rhombohedral Ca$_2$PI in No. 160 by r²SCAN -> conventional cell volume (hexagonal axes) 363.8 Å³, number of atoms in the cell 12
epsilon-TaN in No. 189 by rev-vdW-DF2 -> conventional cell volume 67.79 Å³, number of atoms in the cell 6
tetragonal CaAu$_2$GaSn in No. 129 by r²SCAN -> conventional cell volume (Z = 2) 222.0 Å³
tetragonal Rb$_5$KMo$_2$Se$_8$ in No. 111 by MACE-MPA-0 (machine-learned potential) -> conventional cell volume 578.5 Å³, number of formula units Z 1
LuF3 in Pm-3m by r²SCAN -> conventional cell volume (4 atoms) 77.60 Å³
rhombohedral Ag$_2$AlIn in No. 160 by WC -> conventional cell volume (hexagonal axes) 236.1 Å³, number of formula units Z 3, volume per atom 19.68 Å³
orthorhombic Zr$_3$AlO in No. 63 by r²SCAN -> conventional cell volume (20 atoms) 344.8 Å³
cubic TaNb$_6$In in No. 200 by r²SCAN -> conventional cell volume 148.0 Å³, number of atoms in the cell 8, volume per atom 18.50 Å³
rhombohedral Ag$_3$AuIn$_4$O$_8$ in No. 166 by r2SCANh -> conventional cell volume (hexagonal axes, Z = 3) 702.8 Å³
RbTlSn2Cl6 in R3 by PET-OMAD-S (machine-learned potential) -> conventional cell volume (hexagonal axes) 957.3 Å³, number of atoms in the cell 30
Hg2Zn2Se3Te in Cm by r²SCAN -> conventional cell volume (16 atoms) 438.4 Å³
monoclinic Zr$_2$Fe$_{12}$As$_7$ in No. 6 by r²SCAN -> conventional cell volume (Z = 1) 299.0 Å³, volume per atom 14.24 Å³
Li2CeYF8 in I-4 by r2SCAN+U -> conventional cell volume (Z = 2) 303.8 Å³, volume per atom 12.66 Å³
monoclinic Pd$_8$Ge$_2$Sb in No. 12 by r²SCAN -> conventional cell volume (Z = 2) 346.3 Å³, volume per atom 15.74 Å³
cubic AuCu$_7$ in No. 225 by r2SCAN+rVV10 -> conventional cell volume 389.0 Å³, number of formula units Z 4
orthorhombic MnCo in No. 51 by MEAM (force field) -> conventional cell volume (4 atoms) 45.68 Å³
tetragonal Sn$_2$PbSSeTe in No. 107 by PET-MAD-S 1.6 (machine-learned potential) -> conventional cell volume (Z = 2) 349.3 Å³
BaCoS2 in Pmmn by r²SCAN -> conventional cell volume 182.9 Å³, number of atoms in the cell 8, volume per atom 22.86 Å³
tetragonal SrO in No. 128 by r²SCAN -> conventional cell volume 1376 Å³, number of atoms in the cell 76
hexagonal ZnTe in No. 186 by PBEsol -> conventional cell volume 112.0 Å³, number of atoms in the cell 4
orthorhombic GaAl$_3$Sb$_4$ in No. 38 by PBEsol+D3(BJ) -> conventional cell volume 452.3 Å³, number of atoms in the cell 16, volume per atom 28.27 Å³
tetragonal SnSi$_4$ in No. 119 by PBEsol -> conventional cell volume 451.2 Å³, number of atoms in the cell 20
hexagonal Co$_7$P$_4$ in No. 187 by r²SCAN -> conventional cell volume (11 atoms) 119.3 Å³
tetragonal Zn$_2$AsI in No. 122 by r2SCAN+rVV10 -> conventional cell volume (Z = 4) 428.2 Å³